Calculated properties

compound; symmetry; method; result
LaNiAl2; Pmma; r2SCAN; "unit cell volume 156.9 Å³; number of atoms in the cell 8"
Ba3Mg3Sb2AsH3; R3; r2SCAN; "cell volume V (hexagonal axes) 892.0 Å³; number of atoms in the cell 36; volume per atom 24.78 Å³"
LaAuO3; Pbcm; r2SCAN; "unit cell volume 302.6 Å³; number of atoms in the cell 20"
L12 Zr3Al; -; r2SCAN; "cell volume V 83.84 Å³; number of formula units Z 1"